Compound, Space group, Method, Remark, Bulk elastic modulus [GPa], measured
Zr6CoAs2 (zirconium cobalt arsenide), P-62m, r²SCAN, -, 131, -
intermetallic CrNi5Cu2, I4/mmm, PBEsol, -, 217, -
KCaScF6 (potassium calcium scandium fluoride), P-6, HSE06, -, 84, -
Nb2Co2AlSb (niobium cobalt aluminum antimonide), I-42d, r²SCAN, -, 173, -
La2Ge (lanthanum germanide), P-62m, r²SCAN, -, 48, -
Sc2PdGa2, P4/mbm, r²SCAN, -, 103, -
intermetallic Sr2NiIn2, C2/m, r²SCAN, -, 38, -
intermetallic Na3SnBi2, P4/mmm, r2SCAN+rVV10, -, 34, -
MgCN2, R-3m, r²SCAN, -, 106, -
La2PdSi3 (lanthanum palladium silicide), P6/mmm, r²SCAN, -, 96, -
intermetallic Fe3CuAl4, P1, r²SCAN, -, 123, -
Nb2Mn4Al3C3 (niobium manganese aluminum carbide), Cmcm, r²SCAN, -, 145, -
intermetallic La3RuBi, P63/mmc, r2SCAN+rVV10, -, 44, -
stannite copper zinc silicon sulfide, -, r²SCAN, -, 88, -
IrPtSi2 (iridium platinum silicide), Pmc21, r²SCAN, -, 213, -
intermetallic Cu6AgIn, P-6m2, r²SCAN, -, 133, -
magnesium oxide, -, PBEsol0, -, 179, bulk modulus 160 GPa (cubic)
HgPbSe, P3m1, optPBE-vdW, doubtful: it relaxed to a cell whose proportions differ from the given one's by over 8%, 17, -
InGaCr2O6, R3, r2SCAN+U, -, 217, -
intermetallic Hf4AuZn, Cmmm, MACE-MPA-0 (machine-learned potential), -, 123, -
C9H12BIO5, P-1, r2SCAN+rVV10, -, 15, -
ZnVN2 (zinc vanadium nitride), I-42d, r²SCAN, -, 179, -
CsInTe2, I-42d, r²SCAN, -, 16, -
SrPt6B2 (strontium platinum boride), P6/mmm, r²SCAN, -, 172, -
ScZrTaO6 (scandium zirconium tantalum oxide), P42nm, MACE-MPA-0 (machine-learned potential), -, 192, -
intermetallic La5Ag2In, I4/mcm, r²SCAN, -, 42, -
LaRh2Ir3, P6/mmm, r²SCAN, -, 221, -
ordered Sr0.5Ca0.5In2O4, R3m, r²SCAN, -, 128, -
Lu2ZnO4, Fd-3m, r²SCAN, -, 143, -
CuAlSnSe4 (copper aluminum tin selenide), I-4, r2SCAN+rVV10, -, 42, -
intermetallic SrIr2InSn, P4/nmm, r²SCAN, -, 112, -
Zr10C9 (zirconium carbide), C2/c, r²SCAN, -, 207, -